DFT results

[r2SCAN] Sc2Rh6P (Fm-3m): hull distance = 0.0 meV atom⁻¹, cohesion energy = 5.76 eV/atom, DOS(EF) = 0.79 per eV per atom, bare electronic specific heat coefficient γ = 16.83 mJ/(mol K²), volumetric mass density = 8.96 g/cc
[r2SCAN] BaAuSn₂ (#63): hull distance = 85 meV atom⁻¹, cohesion energy = 3.59 eV/atom, DOS(EF) = 0.30 per eV per atom, bare electronic specific heat coefficient γ = 2.88 mJ/(mol K²), volumetric mass density = 8.16 g/cc, formation energy per atom including spin-orbit coupling = -0.600 eV/atom
[r²SCAN+rVV10] NH₄F·NH₃ (#29): CV at 50 K = 20 J/(mol K), CV at 100 K = 46 J/(mol K), CV at 200 K = 80 J/(mol K), CV at 298 K = 100 J/(mol K), CV at 600 K = 141 J/(mol K), CV at 1000 K = 179 J/(mol K)
[PBEsol+DMFT] MoP₂ (#36), -1.5% uniaxial strain along [100]: Sommerfeld coefficient = 1.371 mJ/(mol K²)